Computed values

r2SCAN+rVV10 gives As₂RaRb₄ in P2₁/m, No. 11 a mass density of 4.23 g cm⁻³, a decomposition energy (negative if stable) of -9 meV atom⁻¹ and an energy of cohesion of 2.22 eV atom⁻¹.
r2SCAN predicts that Co₉Ni₈Th₂ in R3̄m, No. 166 has a maximum local moment m_max of 1.87 Bohr magnetons, a magnetization of 0.85 T, a magnitude of the spin polarisation of the Fermi-level density of states of 58 % and an energy advantage of parallel spin alignment over the best alternative arrangement of 171 meV per magnetic atom.
r2SCAN predicts that IrSi₃Th₂ in P6/mmm, No. 191 has a mass density of 9.90 g cm⁻³, an energy of cohesion of 6.50 eV atom⁻¹ and an electronic density of states at the Fermi level N(EF) of 0.32 per eV per atom.
PBEsol gives Al₂C₂W₃Zr in P3m1, No. 156 (remark: without LO-TO splitting) a top zone-centre optical mode of 679 1/cm.
HSE06 gives CdK₄P₂ in R3̄m, No. 166 a magnetization M of 0.00 μB per atom.
r2SCAN+rVV10 gives Na₃SbS₄ (sodium thioantimonate) in I4̄3m, No. 217 a mass density of 2.94 g cm⁻³, a decomposition energy (negative if stable) of -15 meV atom⁻¹ and an energy of cohesion of 3.25 eV atom⁻¹.
r2SCAN predicts that Hf3ZrCN3 in Pm-3m has a mass density of 11.85 g cm⁻³, a decomposition energy (negative if stable) of 20 meV atom⁻¹, an energy of cohesion of 7.59 eV atom⁻¹ and an electronic density of states at the Fermi level N(EF) of 0.27 per eV per atom.
r2SCAN, of the electrons alone, at long wavelengths gives AlGeNaSe₄ in I222, No. 23 a birefringence δ of 0.358 and a refr. index of 2.275.
r2SCAN+U+rVV10 predicts that Ca₄O₅V in R3̄m, No. 166 has a mass density of 3.79 g cm⁻³ and a decomposition energy (negative if stable) of 16 meV atom⁻¹.
PBEsol predicts that epsilon-ZrH2 in I4/mmm (remark: doubtful) has a mean carrier speed at the Fermi energy of 4.396 10⁵ m/s.
HSE06 gives CsI₆KPd in F4̄3m, No. 216 a calculated bandgap of 0.72 eV.
WC predicts that CuRhRuTa in P4mm, No. 99 has a cell volume per atom of 14.1 Å3/atom.